Calculated properties

SCAN gives α-cristobalite-like carbon dioxide (P4<sub>1</sub>2<sub>1</sub>2, #92) a conventional cell volume of 89.46 Å³ and a number of atoms in the cell of 12.
r2SCAN meta-GGA predicts that SrYNi2In4 (Amm2) has a cell volume of 349.4 Å³, a number of atoms in the cell of 16 and a volume per atom of 21.84 Å³.
r2SCAN meta-GGA predicts that B6 O23 Si7 (Ima2, #46) has a unit cell volume (144 atoms) of 3447 Å³ and a volume per atom of 23.94 Å³.
DFT-LDA predicts that Mo1 Ru2 W1 (I4/mmm, #139) has a unit cell volume of 112.9 Å³, a number of formula units Z of 2 and a volume per atom of 14.12 Å³.
PET-MAD-S 1.6 (machine-learned potential) predicts that Pb3 Se2 Sn1 Te2 (R3m, #160) has a cell volume (hexagonal axes) of 762.5 Å³ and a number of formula units Z of 3.
MACE-MPA-0 (machine-learned potential) predicts that Au1 Br3 Cl1 Rb2 (Amm2, #38) has a volume of the unit cell of 550.3 Å³ and a number of formula units Z of 2.
r2SCAN meta-GGA gives Cu2 Rh7 Sr3 (R-3m, #166) a volume of the unit cell (hexagonal axes) of 640.8 Å³, a number of atoms in the cell of 36 and a volume per atom of 17.80 Å³.
MACE-MPA-0 (machine-learned potential) gives Hf1 Hg1 O3 (R-3c, #167) a cell volume (hexagonal axes) of 400.7 Å³ and a number of formula units Z of 6.
DFT (PBEsol) predicts that In1 N6 Sc5 (Cm, #8) has a cell volume (Z = 2) of 320.5 Å³.
PET-OMAD-S (machine-learned potential) predicts that rock-salt LiCl (Fm-3m) has a cell volume V of 129.9 Å³, a number of formula units Z of 4 and a volume per atom of 16.23 Å³.
r2SCAN meta-GGA predicts that bismuth indate (Pnma, #62) has a cell volume V of 275.9 Å³, a number of atoms in the cell of 20 and a volume per atom of 13.79 Å³.
PET-MAD-S 1.6 (machine-learned potential) predicts that Ga4AsSb3 (Pmm2) has a unit cell volume of 218.3 Å³ and a number of formula units Z of 1.
PET-OMAD-S (machine-learned potential) predicts that Cl1 Ge2 Sc3 (P-3m1, #164) has a unit-cell volume of 121.5 Å³ and a number of atoms in the cell of 6.
DFT (PBEsol) predicts that zirconium silicate (P321, #150) has a cell volume V (12 atoms) of 244.4 Å³.
SevenNet-l3i5 (machine-learned potential) predicts that Ag1 Al1 Ir1 Pt1 (P4mm, #99) has a cell volume of 61.95 Å³ and a number of atoms in the cell of 4.
r2SCAN meta-GGA gives S2 Sc3 Se2 (C2/m, #12) a cell volume V of 298.1 Å³ and a number of atoms in the cell of 14.
r2SCAN meta-GGA gives Sb5 Ti10 Zn1 (I422, #97) a unit cell volume (Z = 2) of 577.0 Å³.
r2SCAN meta-GGA gives Er1 F5 Sr1 (C2/c, #15) a volume of the conventional unit cell of 371.8 Å³ and a number of formula units Z of 4.
TM predicts that SmIr2Sn2 (I4/mmm) has a unit cell volume (Z = 2) of 212.7 Å³.
Stillinger-Weber (force field) predicts that Cd2 Hg1 Se1 Te2 (Cm, #8) has a volume of the unit cell of 380.8 Å³ and a number of atoms in the cell of 12.
r2SCAN meta-GGA gives Ga1 Hf2 Pd1 (Fm-3m, #225) a unit cell volume (Z = 4) of 292.1 Å³ and a volume per atom of 18.26 Å³.
r2SCAN meta-GGA predicts that zinc-blende gallium antimonide has a volume of the conventional unit cell of 230.7 Å³ and a number of atoms in the cell of 8.
DFT (PBE) predicts that rock-salt strontium selenide has a unit cell volume (8 atoms) of 249.5 Å³.
r²SCAN+rVV10 predicts that Mo2CrS2Se4 (P3m1) (remark: not the ground state; doubtful) has a unit cell volume of 177.5 Å³, a number of formula units Z of 1 and a volume per atom of 19.72 Å³.